Simulation summary

Cu-doped ZnTe (10^20.5 cm⁻³) grown at 320 °C with an anion share of 1; our DFT code (r2SCAN); log10 of the holes per cm³: 20.47; log10 of the compensating charge per cm³: 15.8; log10 of the solubility per cm³: 19.76; supersaturation: 0.255 eV
Zn-doped GaSb (10^17.6 cm⁻³) grown at 500 °C with an anion share of 0.55; HSE (33% exact exchange) defect energies with PBEsol corrections in mass action; log10 of the holes per cm³: 17.59
Nb-doped WSe₂ (10^20.7 cm⁻³) grown at 1100 °C with an anion share of 0.7; HSE06 defect energies in mass action; log10 of the holes per cm³: 20.70; log10 of the solubility per cm³: 21.03; supersaturation: -0.228 eV
GaAs, doped with 10^20.45 cm⁻³ Zn, grown at 900 °C with anion share 0.65; VASP (PBEsol with hybrid band edges); log10 of the holes per cm³: 20.22; log10 of the solubility per cm³: 20.34; supersaturation: 0.0276 eV